Computed values

Task: estimate the r²SCAN result for SrBiNbO6 (P-31c).
Answer: energy separation between the two highest valence bands 0.00 eV

Task: estimate the r2SCAN with HSE06 band edges result for a NbSr/Al2O3 gate stack (remark: a learned potential made the glass; doubtful).
Answer: p-type Schottky barrier 5.08 eV

Task: estimate the HISS result for Zn2Si2P3Sb (C2).
Answer: calculated bandgap energy 1.86 eV

Q: What does r²SCAN give for Mg8AgZn2 (C2/m)?
A: The nearest-neighbour bond length d(Mg–Zn) is 2.74 Å and the nearest-neighbour bond length d(Mg–Ag) is 2.80 Å.

Q: What does r²SCAN give for a (111)-oriented surface of TbMgCo4 (F-43m) (terminated by half a plane of Co over Tb and, on the other side, terminated by half a plane of Co over Mg)?
A: The averaged surface energy E_surf is 1.62 J/m2 and the mean direction-averaged surface stress (tensile positive) is 2.6 N/m.

Q: What does r2SCAN + SOC give for BaSi2P2 (P42mc) (remark: The undoped crystal's own electrons and holes change the coefficient by 10 μV/K or more up to 10¹⁸ per cm³ at 900 K, and the second set's often at heavier doping and lower temperature too. Those values hang on the gap, and on giving electrons and holes the same relaxation time. r2SCAN usually makes a gap too narrow. HSE06 gives these bands a gap of 1.33 eV)?
A: The ratio of electrical conductivity to relaxation time at 600 K without doping is 0.00052 ×10¹⁸ per Ω m s and the ratio of electrical conductivity to relaxation time at 900 K without doping is 0.021 ×10¹⁸ per Ω m s.

Task: estimate the WC result for PbGa2Se2Te2 (Cccm).
Answer: ΔE_f -0.42 eV atom⁻¹

Task: estimate the PBEsol result for Lu3InC (Pm-3m) (+1.6% biaxial strain in the (110) plane).
Answer: V/N 21.6 Å³/atom